Calculated properties

| crystal | space group | case | method | result |
|---|---|---|---|---|
| RuScY2 | Imm2, orthorhombic | - | r2SCAN | electrons outside the atoms per formula unit 0.04 |
| AgBiCl6Rb2 | Fm-3m, cubic | fixed Cs2AgBiCl6 cell | r2SCAN | mean electron mass 0.38 electron masses |
| MoSc | Imma, orthorhombic | - | r2SCAN | mean interband ε2 from 800 to 2500 nm 27 |
| Co2Pd5Pt5 | C2/m, monoclinic | - | r²SCAN+SOC | orbital moments (spins along b, Co) 0.085 μB |
| TlPdNpTe3 | P21/m | - | r²SCAN+rVV10 | computed band gap with spin-orbit coupling 0.00 eV |
| Cs2MnPo2 | Ibam | - | r2SCAN | mean spins with what they induce (Mn) 4.9 μB |
| Hf3Nb5Ru4 | I4/mmm | +2% uniaxial strain along [001], other dimensions held | PBEsol | lowest optical phonon at the zone centre (negative if imaginary) 76.51 cm⁻¹ |
| O5SSr2 | C2/m, monoclinic | - | r2SCAN | electron mass (along b) 0.49 m_e; electron mass (at 13° from [101]) 0.56 m_e; electron mass (at 22° from c) 0.60 m_e |
| Cs4H2S2Se | I4/mmm, tetragonal | - | r²SCAN+rVV10 | computed least direct gap 2.40 eV |
| (101)-oriented GeO2 surface | I41/amd, tetragonal | - | r2SCAN | surface ionization energy 8.27 eV |
| AsU2 | P21/m, monoclinic | - | r2SCAN | field gradient Vzz (As) 3.31 ×10²¹ V/m²; field gradient's asymmetry (As) 0.86; quadrupole coupling size (As) 24.9 MHz; highest NQR line (As) 13.9 MHz |
| (001)-oriented Mn3O13P3 surface | P21/m, monoclinic | terminated by half a layer of O, with O, 2 O, Mn, P, P, Mn, 2 O, O, 2 O, O, P, MnO2, OP, 3 O, O, 2 Mn, O, 3 O, OP, MnO2, P, O, 2 O, O, 2 O, Mn, P, P, Mn, 2 O, O, 2 O and O beneath | r2SCAN | work function 7.70 eV |